Computed values

Ag2GaAlS4 in I-4 by r²SCAN -> shallow-donor binding energy in the hydrogenic effective-mass approximation 46.8 meV, donor Bohr radius 18.6 Å, total (electronic + ionic) dielectric constant ε0 for screening of a point charge 8.3